r2SCAN gives the (01-12) face of Li2CuGe2 (lithium copper germanide) (R-3m) a vacuum work function of 3.03 eV. r2SCAN predicts that the (001) face of La9AlSn2 intermetallic (P4/mmm) (outermost layer 2 La, subsurface LaAl) has a vacuum work function of 3.14 eV.